| formula | symmetry | case | measured | functional | remark | result |
|---|---|---|---|---|---|---|
| trigonal PtCuAl | P-3m1, No. 164 | - | - | r2SCAN | - | E_form -0.68 eV per atom |
| TaAs2 | P4/nmm | - | - | r²SCAN+SOC | - | E_form -0.26 eV per atom |
| Sc2Ni3Si | P63/mmc | - | - | r2SCAN | - | average Sc Bader charge 1.52 e; average Ni Bader charge -0.83 e; average Si Bader charge -0.54 e |
| monoclinic PdAu2Sn6 | C2/m, No. 12 | - | - | r2SCAN | - | imaginary dielectric function ε_2 (interband only) at 3 eV 11; imaginary dielectric function ε_2 (interband only) at 5 eV 4.8 |
| monoclinic LiCaMgSiN3 | C2/m, No. 12 | T = 600 K | - | r2SCAN | - | lattice contribution to the thermal conductivity along a within one grain of size 100 nm 3.1 W/m·K; intragrain lattice thermal conductivity along b for a grain size of 100 nm 2.6 W/m·K; lattice thermal conductivity along the c axis within a single 100 nm grain 3.0 W/m·K |
| γ-PdCl2 | - | - | - | r²SCAN+rVV10 | - | average on-site harmonic force constant for palladium 215 N/m; average on-site harmonic force constant for chlorine 119 N/m |
| Ce2CuGe6 | Amm2 | - | - | r2SCAN | - | net magnetic moment μ 0.10 μ_B/atom |
| rhombohedral LiSnAs (10-11) surface | R-3m, No. 166 | d_slab = 7.2 Å | - | HSE06 | - | CBM depth below vacuum 3.13 eV |
| 2D heterostructure BiOI/WSi2N4 | - | - | - | r²SCAN+rVV10 with HSE06 band edges | this method failed a lab check: barrier for holes | valence band discontinuity ΔE_v (positive if higher in WSi2N4) 1.112 eV |
| tetragonal GaCrIrO6 | P42nm, No. 102 | - | - | r²SCAN+U shifted to the HSE06 gap | - | index of refraction at 589 nm for light polarized perpendicular to the c-axis 1.15; n (E ∥ c, λ = 589 nm) 1.94 |
| trigonal Bi4GeSe7 | P-3m1, No. 164 | - | - | r²SCANh | - | volume 28.8 Å3/atom |
| monoclinic RbNaRu2O8 | P2/c, No. 13 | - | - | r2SCAN | - | Rb 4p orbital occupancy per atom 6.0; occupied Rb 4p band centre relative to the VBM -10.03 eV; Ru 4d orbital occupancy per atom 5.2; occupied Ru 4d band centre relative to the VBM -6.83 eV; O 2p orbital occupancy per atom 4.7; occupied O 2p band centre relative to the VBM -4.09 eV |
| tetragonal VW4Cr5 | P4/mmm, No. 123 | - | - | r2SCAN | - | small-sphere absorption in water over the 400–700 nm range 8.4 μm²/μm³; small-sphere absorption in water over the 700–1350 nm range 3.2 μm²/μm³ |
| orthorhombic UTiNb2O10 | Fddd, No. 70 | conduction-band electrons | - | HSE06 + spin-orbit coupling | The electrons are so heavy that they may hop rather than move in bands, which the calculation assumes | thermopower at 600 K for a doping level of 1e+18 cm⁻³ -824 μV/K; thermopower at 600 K for a doping level of 1e+19 cm⁻³ -626 μV/K; thermopower at 600 K for a doping level of 1e+20 cm⁻³ -427 μV/K; thermopower at 600 K for a doping level of 1e+21 cm⁻³ -226 μV/K |
| triclinic C8H18BBr2NO2 | P-1, No. 2 | - | - | r²SCAN+rVV10 | - | density-of-states mass of conduction electrons 12 m₀; 300 K effective density of conduction-band states N_C 9.9e+20 cm⁻³; gap to the next-higher conduction band 0.02 eV; effective hole mass 44 m₀; DOS effective mass m*_DOS (holes) 15 m₀; hole effective density of states (Nv) at 300 K 1.4e+21 cm⁻³ |
| AgAsSe2 | R-3 | - | AgAsSe2 (rocksalt (B1), Fm-3m): band gap 0.9 eV | HSE06 | - | calculated direct band gap 1.76 eV |